At the GFN1-xTB (tight binding) level, Al2As5Ga4Sb [P3m1] shows a conventional cell volume of 288.7 Å³, a number of formula units Z of 1 and a volume per atom of 24.06 Å³.

At the DFT (PBEsol) level, LaAu2Al2 [I4/mmm] shows a conventional cell volume of 205.7 Å³, a number of atoms in the cell of 10 and a volume per atom of 20.57 Å³.

At the DFT (PBE) level, BiSbTe3 [Immm] shows a conventional cell volume of 663.2 Å³ and a number of atoms in the cell of 20.

According to r2SCAN+rVV10, N5Sc4Ta [C2/m] has a conventional cell volume of 220.2 Å³, a number of atoms in the cell of 20 and a volume per atom of 11.01 Å³.

According to HSE06 hybrid DFT, wolframite-type magnesium molybdate has a conventional cell volume of 130.2 Å³, a number of atoms in the cell of 12 and a volume per atom of 10.85 Å³.

At the PBE+U level, F6HgK2Mn [I4/mmm] shows a conventional cell volume (20 atoms) of 346.6 Å³.

According to HSE06 hybrid DFT, BGa2NP2 [Cm] has a conventional cell volume of 169.6 Å³ and a number of formula units Z of 2.

At the revPBE level, 2H-tungsten diselenide [P63/mmc] (remark: it relaxed far from the starting structure) shows a conventional cell volume of 185.9 Å³ and a number of formula units Z of 2.

According to MACE-MPA-0 (machine-learned potential), AlCuRu [Cmcm] has a conventional cell volume (12 atoms) of 159.2 Å³ and a volume per atom of 13.26 Å³.

According to r2SCAN meta-GGA, Br3ClFr6H2 [Cm] has a conventional cell volume (24 atoms) of 1085 Å³.

At the rigid-ion Morse (force field) level, Al2CaO6Zr [R32] shows a conventional cell volume (hexagonal axes, 30 atoms) of 298.4 Å³.

At the AM05 level, MoV4 [R-3m] shows a conventional cell volume (hexagonal axes, Z = 3) of 200.2 Å³.

According to PBEsol+U, paraelectric lithium tantalate has a conventional cell volume (hexagonal axes) of 318.9 Å³ and a number of formula units Z of 6.

At the HSE06 hybrid DFT level, K2AuBr3Cl [Amm2] shows a conventional cell volume of 479.0 Å³, a number of atoms in the cell of 14 and a volume per atom of 34.21 Å³.

At the r2SCAN meta-GGA level, CdSe4Zn3 [P-43m] shows a conventional cell volume (8 atoms) of 193.4 Å³ and a volume per atom of 24.17 Å³.

At the r2SCAN meta-GGA level, Ca3MgNi8O16 [Pm] shows a conventional cell volume (28 atoms) of 265.4 Å³.

At the r2SCAN+rVV10 level, AlFeSb [P3m1] shows a conventional cell volume (Z = 3) of 163.1 Å³.

At the DFT-LDA level, ReS3SeW [P3m1] shows a conventional cell volume of 105.9 Å³ and a number of atoms in the cell of 6.

At the BEEF-vdW level, O7P2Te2 [C2/m] shows a conventional cell volume of 376.4 Å³ and a number of formula units Z of 2.

At the PET-OMAD-S+D3(BJ) (machine-learned potential) level, zinc-blende mercury selenide [F-43m] shows a conventional cell volume of 223.2 Å³ and a number of atoms in the cell of 8.

According to DFT-LDA, Cd2SSe [P4/mmm] has a conventional cell volume of 81.91 Å³, a number of formula units Z of 1 and a volume per atom of 20.48 Å³.

At the r2SCAN meta-GGA level, InAs (indium arsenide) shows a conventional cell volume of 227.8 Å³, a number of atoms in the cell of 8 and a volume per atom of 28.48 Å³.

At the r2SCAN meta-GGA level, Rb3MnO3 [P21/c] shows a conventional cell volume (Z = 4) of 565.3 Å³.

According to DFT-LDA, AlIr2Ti [P4/mmm] has a conventional cell volume of 55.50 Å³ and a number of formula units Z of 1.